Computed values

- HfZr2NbN4 [P4/mmm]: PET-OMat-S (machine-learned potential) volume of the conventional unit cell (Z = 1) 94.17 Å³
- YScIn4N6 [Cm]: DFT-PBEsol volume of the conventional unit cell 372.6 Å³, number of atoms in the cell 24, volume per atom 15.52 Å³
- SiSe2 [P2_1/c]: DFT (LDA) volume of the conventional unit cell (12 atoms) 301.4 Å³
- GaAl3P3As [Pm]: rMS-RPBEl volume of the conventional unit cell 172.1 Å³, number of formula units Z 1
- Rb3ZnBr5 [Pnma]: r2SCAN+rVV10 volume of the conventional unit cell 1231 Å³, number of atoms in the cell 36
- V6RuMo [P4/mmm]: DFT (LDA) volume of the conventional unit cell (8 atoms) 102.5 Å³
- Hf6InGaN [P3m1]: DFT-HSE06 volume of the conventional unit cell 171.3 Å³, number of formula units Z 1
- Cu4Al [P-3m1]: EAM (force field) volume of the conventional unit cell 119.9 Å³, number of atoms in the cell 10
- Pb4SSe2Te [P-4m2]: DFT-PBEsol volume of the conventional unit cell 316.7 Å³, number of formula units Z 1
- CsI [Fm-3m]: PBE+D3(BJ) volume of the conventional unit cell (8 atoms) 460.1 Å³
- NiW8 [I4/mmm]: DFT-PBEsol volume of the conventional unit cell 274.0 Å³, number of atoms in the cell 18
- In4As3Bi [Amm2]: AM05 volume of the conventional unit cell (Z = 2) 492.6 Å³